Calculated properties

HgSO4 (space group Pmn21, No. 31) / DFT (PBEsol) / lowest zone-centre optic mode frequency (negative when imaginary): 39.65 1/cm / directionally averaged linear coefficient of thermal expansion (CTE) at 300 K: 16.06 ×10⁻⁶ K⁻¹ / mode-averaged Grüneisen parameter at T = 300 K: 1.308 / constant-pressure heat capacity at 300 K: 106.02 J/(mol K) / third-law entropy at 298.15 K: 142.62 J/(mol K); vs observed: heat capacity = 102.3 J/(mol K) (298 K), standard entropy = 140 J/(mol K) (298 K)
ZrTiN2 (space group Pmmn, No. 59) / PET-OMAD-S (machine-learned potential) / lowest zone-centre optic mode frequency (negative when imaginary): 164.7 1/cm / directionally averaged linear coefficient of thermal expansion (CTE) at 300 K: 7.346 ×10⁻⁶ K⁻¹ / mode-averaged Grüneisen parameter at T = 300 K: 1.806 / constant-pressure heat capacity at 300 K: 77.88 J/(mol K) / third-law entropy at 298.15 K: 71.76 J/(mol K)
Ga2S2Te (space group I41md, No. 109) / DFT (PBEsol) / lowest zone-centre optic mode frequency (negative when imaginary): 47.19 1/cm / directionally averaged linear coefficient of thermal expansion (CTE) at 300 K: 9.318 ×10⁻⁶ K⁻¹ / mode-averaged Grüneisen parameter at T = 300 K: 0.515 / constant-pressure heat capacity at 300 K: 114.55 J/(mol K) / third-law entropy at 298.15 K: 171.20 J/(mol K)
Ti3W5 (space group Im-3m, No. 229) / PET-OMAD-S (machine-learned potential) / lowest zone-centre optic mode frequency (negative when imaginary): 111.4 1/cm / directionally averaged linear coefficient of thermal expansion (CTE) at 300 K: 6.930 ×10⁻⁶ K⁻¹ / mode-averaged Grüneisen parameter at T = 300 K: 1.732 / constant-pressure heat capacity at 300 K: 189.60 J/(mol K) / third-law entropy at 298.15 K: 268.80 J/(mol K)
CaZrP2 (space group R-3m, No. 166) / PET-OMAD-S (machine-learned potential) / lowest zone-centre optic mode frequency (negative when imaginary): 152.8 1/cm / directionally averaged linear coefficient of thermal expansion (CTE) at 300 K: 11.00 ×10⁻⁶ K⁻¹ / α⊥c(300 K): 5.183 ×10⁻⁶ K⁻¹ / linear thermal expansion coefficient parallel to the c axis at 300 K: 22.65 ×10⁻⁶ K⁻¹ / mode-averaged Grüneisen parameter at T = 300 K: 1.499 / constant-pressure heat capacity at 300 K: 91.68 J/(mol K)
LaRhTe (space group F-43m, No. 216) / r2SCAN meta-GGA / lowest zone-centre optic mode frequency (negative when imaginary): 82.49 1/cm / directionally averaged linear coefficient of thermal expansion (CTE) at 300 K: 16.63 ×10⁻⁶ K⁻¹ / mode-averaged Grüneisen parameter at T = 300 K: 2.914 / constant-pressure heat capacity at 300 K: 76.35 J/(mol K) / third-law entropy at 298.15 K: 133.65 J/(mol K)
CaMgS2 (space group R-3m, No. 166) / r2SCAN meta-GGA / lowest zone-centre optic mode frequency (negative when imaginary): 172.8 1/cm / directionally averaged linear coefficient of thermal expansion (CTE) at 300 K: 14.16 ×10⁻⁶ K⁻¹ / α⊥c(300 K): 14.51 ×10⁻⁶ K⁻¹ / linear thermal expansion coefficient parallel to the c axis at 300 K: 13.45 ×10⁻⁶ K⁻¹ / mode-averaged Grüneisen parameter at T = 300 K: 1.596 / constant-pressure heat capacity at 300 K: 92.80 J/(mol K)
HgCd2S2Se (space group I-4m2) / PET-OMAD-S (machine-learned potential) / lowest zone-centre optic mode frequency (negative when imaginary): 29.98 1/cm / directionally averaged linear coefficient of thermal expansion (CTE) at 300 K: 4.097 ×10⁻⁶ K⁻¹ / mode-averaged Grüneisen parameter at T = 300 K: 0.453 / constant-pressure heat capacity at 300 K: 141.90 J/(mol K) / third-law entropy at 298.15 K: 251.40 J/(mol K)
LaMo2Si2C (space group P4/mmm, No. 123) / PET-OMAD-S (machine-learned potential) / lowest zone-centre optic mode frequency (negative when imaginary): 112.8 1/cm / directionally averaged linear coefficient of thermal expansion (CTE) at 300 K: 8.906 ×10⁻⁶ K⁻¹ / mode-averaged Grüneisen parameter at T = 300 K: 1.891 / constant-pressure heat capacity at 300 K: 130.68 J/(mol K) / third-law entropy at 298.15 K: 152.76 J/(mol K)
CuPN2 (space group I-42d, No. 122) / PET-OMAD-S (machine-learned potential) / lowest zone-centre optic mode frequency (negative when imaginary): 111.5 1/cm / directionally averaged linear coefficient of thermal expansion (CTE) at 300 K: 7.069 ×10⁻⁶ K⁻¹ / mode-averaged Grüneisen parameter at T = 300 K: 1.603 / constant-pressure heat capacity at 300 K: 66.16 J/(mol K) / third-law entropy at 298.15 K: 65.40 J/(mol K)
MgTaNi2 (space group Fm-3m, No. 225) / DFT (PBEsol) / lowest zone-centre optic mode frequency (negative when imaginary): 121.7 1/cm / directionally averaged linear coefficient of thermal expansion (CTE) at 300 K: 10.20 ×10⁻⁶ K⁻¹ / mode-averaged Grüneisen parameter at T = 300 K: 1.804 / constant-pressure heat capacity at 300 K: 96.56 J/(mol K) / third-law entropy at 298.15 K: 132.48 J/(mol K)
Cd4SSe3 (space group P-4m2) / DFT (PBEsol) / lowest zone-centre optic mode frequency (negative when imaginary): 37.92 1/cm / directionally averaged linear coefficient of thermal expansion (CTE) at 300 K: 3.927 ×10⁻⁶ K⁻¹ / mode-averaged Grüneisen parameter at T = 300 K: 0.445 / constant-pressure heat capacity at 300 K: 191.04 J/(mol K) / third-law entropy at 298.15 K: 330.96 J/(mol K)